formula; symmetry; system; method; remark; result
beta-K2SO4-type barium orthosilicate; -; C substituting for O, site 4c at 0.49 0.25 0.58; r²SCAN with HSE06 band edges; -; "unpaired electrons (charge +4) 0.00; unpaired electrons (charge +2) 0.00; unpaired electrons (charge +1) 1; unpaired electrons (charge 0) 2; unpaired electrons (charge -1) 1"
CaHfSb2; R-3m, rhombohedral; -; r²SCAN+rVV10; -; volume 27.6 Å³/atom
Hf4CrC5; I4/m; double counting: fixed, bands: r2scan, kelvin: 600; r²SCAN+DMFT at 600 K with a fixed double counting; -; magnetic ions' share of the states at the poorer edge of the gap by DMFT, taken as 0 if there is no gap or a wide band sets it 0.00 %
Hf5ZnSb3; P63/mcm; (0001) surface; DFT-r2SCAN; -; surface energy 1.55 J/m2
VMoO5 (vanadyl molybdate); Cm, monoclinic; -; r²SCAN+U+rVV10; -; "mean Bader basin volume (V) 7.0 Å³; mean Bader basin volume (Mo) 9.8 Å³; mean Bader basin volume (O) 14.3 Å³"
Y4Al2O; I4/mmm, tetragonal; -; DFT-r2SCAN; -; volume 24.1 Å³/atom
Sr2(PO4)I; P21/c, monoclinic; -; DFT-r2SCAN; -; "electronic permittivity 2.97; ionic permittivity 4.99; refractive index 1.72; birefringence 0.038; reflectance below the gap 0.070; electronic polarisability 15.1 Å³ per formula unit"
Ba2MgCu3As4; P-4m2, tetragonal; -; DFT-r2SCAN; -; "quadrupole coupling size (Mg) 0.548 MHz; highest NQR line (Mg) 0.164 MHz"
Cu3TaTe3S; R3m, rhombohedral; at 600 K; r²SCAN+rVV10; -; "frequency below which heat is carried in 100 nm grains (50%) 41 cm-1; frequency below which heat is carried in 100 nm grains (90%) 62 cm-1"
tantalum zirconium hafnium oxide glass (Ta0.49Zr0.29Hf0.22O2.245); -; -; r²SCAN with HSE06's shift; a learned potential made the glass; "calculated Tauc gap 4.789 eV; refractive index at 633 nm 2.145"
Sc2S3; C2/m; Er on Sc's site, site 2d at 0 0.5 0.5, in the growth that favours it most; r²SCAN with HSE06 band edges; -; formation energy with Fermi level at valence band top (charge 0) 0.03 eV
gallium arsenide (100) (F-43m)/lithium hydroxide (001) (P4/nmm) heterojunction; -; -; r²SCAN+rVV10 with HSE06 band edges; -; "valence offset (film less substrate) 4.01 eV; conduction offset (film less substrate) -0.87 eV"
Mg3PN; R-3c, rhombohedral; -; r²SCAN shifted to the HSE06 gap; -; "calculated onset above band gap 0.13 eV; onset of direct absorption at 10 per μm 3.22 eV; direct absorption at 589 nm 0.00 per μm; efficiency of an ideal solar cell 0.5 μm thick by direct absorption 12.0 %"
HoPtSb; F-43m; electrons; r²SCAN+SOC; The undoped crystal's own electrons and holes change the coefficient by 10 μV/K or more up to 10¹⁸ per cm³ at 600 K and up to 10¹⁹ at 900 K, and the second set's often at heavier doping and lower temperature too. Those values hang on the gap, and on giving electrons and holes the same relaxation time. In the DFT code and without spin-orbit coupling, HSE06 gives these bands a gap of 0.74 eV; highest power factor over relaxation time (with a coefficient of at least 100 microvolt per K, 300 K) 21 ×10¹⁰ W/(m K² s)
Mg2Sn3O8; P63mc, hexagonal; n-type conduction; HSE06+SOC; -; "highest power factor over relaxation time (300 K) 2.3 ×10¹⁰ W/(m K² s); highest power factor over relaxation time (600 K) 6.4 ×10¹⁰ W/(m K² s); highest power factor over relaxation time (900 K) 12 ×10¹⁰ W/(m K² s)"
MgZrIn; Amm2, orthorhombic; -; DFT-r2SCAN; -; "shear modulus 52.0 GPa; Young's modulus 128 GPa; Poisson ratio 0.23; density 5.85 g/cm³; hydrostatic bulk modulus 77.6 GPa; universal anisotropy index 0.57"